When manganese nickel nitride (Mn3NiN) (space group P-4m2) is calculated with TPSS, the magnetic moment per formula unit is 0.00 μB.

We ran r²SCAN on Sb4Si3S12 (space group P23) and found that its magnetic moment per formula unit is 0.00 μB.

We ran PBE+U on Li3Ni3TeO8 (space group R-3m) (remark: another spin order may be lower) and found that its M_tot per f.u. is 5.00 μ_B.

When Sr3CdO4 (space group Pm-3m) is calculated with r²SCAN, the M_tot per f.u. is 0.00 μ_B.

When CaYSi4N7 (space group P63) is calculated with r²SCAN, the total spin moment per formula unit is 0.00 μB.

We ran HSE06+D3 on CuPt-type InGaP2 and found that its net moment per formula unit is 0.00 μB.

When Sr2FeSnO6 (space group P4/mmm) is calculated with r2SCAN+U (remark: the magnetic order is undecided), the M_tot per f.u. is 0.00 μ_B.

We ran r²SCAN on NbV4Ni4P4 (space group I4/m) and found that its magnetic moment per formula unit is 0.00 μB.

We ran HSE12s on CoNi2Cu3 (space group Pm) (remark: another spin order may be lower) and found that its magnetic moment is 4.08 μB per formula unit.

When GdTiSbO6 (space group P312) is calculated with r²SCAN (remark: the magnetic order is undecided), the magnetic moment per formula unit is 7.00 μB.

We ran r²SCAN on KNa4In2 (space group C2/m) and found that its net moment is 0.00 μB/formula unit.

We ran HSEsol on delafossite CuScO2 (space group R-3m) and found that its magnetic moment is 0.00 μB/formula unit.

We ran r2SCAN+rVV10 on Na2RhH3 (space group Immm) and found that its total magnetic moment is 0.00 μB/formula unit.

We ran r²SCAN on Fe5Sn7 (space group I4mm) and found that its net magnetisation is 0.00 μB per formula unit.

When H-phase Ti2AlC is calculated with DFT-LDA, the net moment per formula unit is 0.00 μB.

We ran r²SCAN on Ni2PtAu9 (space group C2/m) (remark: another spin order may be lower) and found that its magnetic moment is 1.98 μB per formula unit.

We ran r²SCAN on Cr2NiB2 (space group Immm) and found that its total magnetic moment is 0.00 μB per formula unit.

When SrNiRh (space group Imma) is calculated with r²SCAN, the net magnetic moment is 0.00 μB/formula unit.

When CsK2LiGe2Si2 (space group Pnma) is calculated with r²SCAN, the net magnetisation is 0.00 μB per formula unit.

We ran r2SCAN+U on HgCoO2 (space group P2/m) and found that its total spin moment is 0.00 μB per formula unit.

When SrCrF6 (space group Fm-3m) is calculated with GGA-PBEsol, the magnetic moment is 2.0 μB/formula unit.

When Bi2Sn3Te6 (space group R-3m) is calculated with r2SCAN+rVV10, the total magnetic moment is 0.00 μB per formula unit.

When YAgO2 (space group I41/amd) is calculated with r²SCAN, the total spin moment per formula unit is 0.00 μB.

We ran r2SCAN+rVV10 on V2AlAs3 (space group P63mc) and found that its magnetic moment is 0.00 μB per formula unit.

We ran r²SCAN on Al2SiN3 (space group Pnnm) and found that its net magnetisation is 0.00 μB per formula unit.

We ran HSE on In2SiO5 (space group Pnnm) and found that its net moment is 0.00 μB/formula unit.

We ran r²SCAN on ZrCoPd2 (space group P63/mcm) (remark: the magnetic order is undecided) and found that its net magnetic moment is 0.66 μB per formula unit.

We ran GGA-PBE on Ba3Hg2As4 (space group C2/m) and found that its net magnetic moment is 0.00 μB per formula unit.

We ran r²SCAN on CaMn4P2 (space group Cmmm) and found that its total magnetic moment per formula unit is 0.00 μB.

We ran r²SCAN on Na2Mn2Si2O7 (space group Ama2) and found that its total magnetic moment per formula unit is 0.00 μB.

We ran r2SCAN+rVV10 on TaNb4MoPt2 (space group P-4m2) and found that its total magnetic moment is 0.00 μB/formula unit.

When Ba3InGe (space group Fmmm) is calculated with r²SCAN, the magnetic moment per formula unit is 0.2 μB.